Calculated properties

formula; space group; system; theory; remark; volume [Å³ per atom]
rhombohedral CdBi2S4; #166; -; HSE06+D3(BJ); -; 23.2
rhombohedral AlZrV2O6; #146; -; r2SCAN; -; 10.4
orthorhombic ordered AlTa0.5Nb0.5Se4; #71; -; r2SCAN; -; 23.3
PbTeS (S fraction 0.114); #225; randomly mixed alloy; r2SCAN+rVV10; -; 33.3
tetragonal In2B3N5; #119; under 2 GPa pressure; PBEsol; -; 8.9
CoPtO2; R-3m; -; r2SCAN+rVV10; -; 10.1
ZnIn2O4; R3m; -; SevenNet-l3i5+D3(BJ) (machine-learned potential); -; 13.4
rhombohedral ordered Ga0.6Al0.4P0.8As0.2; #160; under biaxial strain of +0.5% in the (0001) plane; PBEsol; -; 20.9
Mn5Co; Cmmm; -; PBEsol; doubtful; 10.6
Sr2PdAg3Ga4; P-4m2; -; HSE06; -; 21.8
Ba2ZnGaN; P21/m; -; r2SCAN+rVV10; -; 27.0
RbRhF4; I4/mcm; -; r2SCAN; -; 15.5
monoclinic SrRu2Te5; #14; -; r2SCAN; -; 27.0
tetragonal Hf2Zn; #139; -; HSE06; -; 20.0
tetragonal V3Mo2Al; #123; -; r2SCAN; -; 14.5
MgTaAu2; Pmmm; -; vdW-DF-C09; -; 17.0